First-principles data

crystal	space group	functional	resistivity at 300 K of a square wire 8 nm wide in r2SCAN [μΩ cm]
tetragonal InZnMg2	P4/mmm	DFT-r2SCAN	15.0
Ti2NH	P3m1	DFT-r2SCAN	36.3
orthorhombic VNbB2	Amm2	DFT-r2SCAN	24.9
SrPd2Ag3	P6/mmm	DFT-r2SCAN	20.8
L21 InAu2Lu	-	DFT-r2SCAN	28.3
RaNbO3	Pm-3m	DFT-r2SCAN	23.1
CaYH4	P4/mmm	DFT-r2SCAN	39.3
trigonal CdHfMgB3	P-3m1	DFT-r2SCAN	20.8
ThB2C	Pmma	DFT-r2SCAN	28.9
TiWRe2	Fm-3m	DFT-r2SCAN	32.8
rhombohedral PtLiH2	R-3m	DFT-r2SCAN	8.6
orthorhombic Ba3KGe4	Imm2	DFT-r2SCAN	64.8
hexagonal AgPd3Li4	P-6m2	DFT-r2SCAN	9.1
rock-salt SnAs	Fm-3m	DFT-r2SCAN	15.9
tetragonal OsSrPH	P4/nmm	DFT-r2SCAN	35.2
VMoP2	P-6m2	DFT-r2SCAN	21.0
hexagonal AlMg2B6	P6/mmm	DFT-r2SCAN	14.5
B1 YSb	-	DFT-r2SCAN	94.3
rhombohedral K5H2	R-3m	DFT-r2SCAN	22.2
Li5MgSi2	P-4m2	DFT-r2SCAN	35.0
BaZn5	Cmcm	DFT-r2SCAN	39.8
OsB	P-6m2	DFT-r2SCAN	13.5
tetragonal Pd3NaH2	P4/mmm	DFT-r2SCAN	22.6
hexagonal Sc2AsTe	P6_3/mmc	DFT-r2SCAN	30.0